Calculated properties

- alpha-silver gallium oxide (R3̄m), nitrogen-for-oxygen substitution, host decomposition products as atomic reservoirs: r²SCAN with HSE06 band edges (remark: further charges may be stable) formation energy with Fermi level at valence band top (charge +1) 5.52 eV, formation energy with Fermi level at valence band top (charge -1) 5.53 eV
- Li2PdO2 (Immm), N on O's site, in the growth that favours it most: r²SCAN with HSE06 band edges formation energy with Fermi level at valence band top (charge +1) 2.31 eV, formation energy with Fermi level at valence band top (charge 0) 2.97 eV, formation energy with Fermi level at valence band top (charge -1) 5.13 eV